First-principles data

Q: What does HSE06 give for Sr3SnSeS3 (space group Cm)?
A: The conventional cell volume is 447.7 Å³ and the number of formula units Z is 2.